Computed values

* BiMnO(PO4) (space group P21/c), at 300 K: r²SCAN+U median free path (heat carriers) 23 nm, median speed (heat carriers) 2.3 km/s, median lifetime (heat carriers) 8.9 ps
* monoclinic CrWO₃ (space group P2₁/c), T/K = 600: r²SCAN+U median free path (heat carriers) 27 nm, median speed (heat carriers) 3.0 km/s, median lifetime (heat carriers) 7.5 ps
* orthorhombic Ti₂GeSi₃ (space group Pmmn), T/K = 300: r²SCAN median free path (heat carriers) 26 nm, median speed (heat carriers) 3.3 km/s, median lifetime (heat carriers) 8.3 ps
* PbAl(OH)2F3 (space group P-1), at 300 K: r²SCAN+rVV10 median free path (heat carriers) 32 nm, median speed (heat carriers) 2.1 km/s, median lifetime (heat carriers) 13 ps
* CuGaSeS (space group Cc), at 300 K: r²SCAN median free path (heat carriers) 150 nm, median speed (heat carriers) 2.5 km/s, median lifetime (heat carriers) 58 ps
* rhombohedral KNiP₃O₉ (space group R3), T/K = 600: r²SCAN+U median free path (heat carriers) 5.7 nm, median speed (heat carriers) 3.1 km/s, median lifetime (heat carriers) 2.0 ps
* V(SeO3)2 (space group P21/c), at 300 K: r²SCAN+U median free path (heat carriers) 27 nm, median speed (heat carriers) 2.5 km/s, median lifetime (heat carriers) 11 ps
* orthorhombic Sm₃GaO₆ (space group Cmc2₁), T/K = 300: r²SCAN median free path (heat carriers) 67 nm, median speed (heat carriers) 2.7 km/s, median lifetime (heat carriers) 19 ps
* BiSiTe3 (space group P-31m), at 600 K: r²SCAN+rVV10 median free path (heat carriers) 27 nm, median speed (heat carriers) 1.4 km/s, median lifetime (heat carriers) 15 ps
* rhombohedral CsMnCl₃ (space group R-3m), T/K = 300: r²SCAN+U+rVV10 median free path (heat carriers) 9.3 nm, median speed (heat carriers) 1.7 km/s, median lifetime (heat carriers) 5.3 ps
* NaCrGe₂O₆ pyroxene, T/K = 600: r²SCAN+U median free path (heat carriers) 9.5 nm, median speed (heat carriers) 3.4 km/s, median lifetime (heat carriers) 2.4 ps
* tetragonal Zr₂FePdSb₂ (space group I-42d), T/K = 600: r²SCAN median free path (heat carriers) 24 nm, median speed (heat carriers) 2.7 km/s, median lifetime (heat carriers) 7.9 ps
* monoclinic Rb₃TlIn₂O₆ (space group C2/m), T/K = 300: r²SCAN median free path (heat carriers) 25 nm, median speed (heat carriers) 2.3 km/s, median lifetime (heat carriers) 9.3 ps
* mohite (Cu₂SnS₃), T/K = 300: r²SCAN median free path (heat carriers) 150 nm, median speed (heat carriers) 2.5 km/s, median lifetime (heat carriers) 56 ps
* 1T-SnSe₂, T/K = 600: r²SCAN+rVV10 median free path (heat carriers) 15 nm, median speed (heat carriers) 2.3 km/s, median lifetime (heat carriers) 5.1 ps
* orthorhombic PdCr₂O₆ (space group Pnnm), T/K = 600: r²SCAN+U median free path (heat carriers) 37 nm, median speed (heat carriers) 3.8 km/s, median lifetime (heat carriers) 7.8 ps